First-principles data

Compound, Symmetry, Method, Result
Ba2VO4, "P21/c, no. 14", r²SCAN+U, "m*_h,b 12 m₀; effective mass of holes at 20° to the bc-plane normal 22 m₀; m_h* (20° from c) 42 m₀"
GaNi6Si, "P4/mmm, no. 123", MS0, mean density of states in a window of roughly ±0.2 eV centred on E_F 0.494 states/eV per atom; DOS spin polarization near E_F -53.61 %; largest atomic spin magnetic moment 0.318 μB
LiGeF5, "C2/c, no. 15", DFT-r2SCAN, Ge 4s electron count per atom (filled states) 0.5; band center ε_4s − E_VBM of occupied Ge states -6.93 eV; Ge 4p electron count per atom (filled states) 0.7; band center ε_4p − E_VBM of occupied Ge states -3.92 eV; F 2p electron count per atom (filled states) 5.6; band center ε_2p − E_VBM of occupied F states -1.74 eV
LaScIr2Al, "I-4m2, no. 119", DFT-r2SCAN, small-sphere absorption in water over the 400–700 nm range 13 μm²/μm³; small-sphere absorption in water over the 700–1350 nm range 6.9 μm²/μm³